First-principles data

1. rock-salt HfC(100) surface, sites: 1: RPA, on RPBE's structures E_ads(N) from the RPA 0.28 eV